- a-Al0.34Ti0.13Te0.53O1.83: r2SCAN+rVV10 (remark: a learned potential made the glass) average Z*(Al) 3.14 e, average Z*(O) -2.09 e, average Z*(Te) 4.07 e, average Z*(Ti) 4.66 e
- CaO2 (Cmcm): SevenNet-l3i5 (machine-learned potential) atomic volume 14.5 Å³ per atom
- Fe6NiPt (Cmmm): DFT (r2SCAN) free-carrier plasma frequency 5.85 eV, vF,rms 5.58 ×10⁵ m/s, bulk resistivity × electron mean free path 10.9 ×10⁻¹⁶ Ω m², plasma frequency along the direction where it is lowest 5.60 eV, largest principal plasma frequency 6.29 eV, ρ0λ along the best axis 8.60 ×10⁻¹⁶ Ω m²
- Tb7RhBr12 (R-3): hybrid DFT (HSE06) (remark: 4f levels left out) calculated band gap Eg 0.80 eV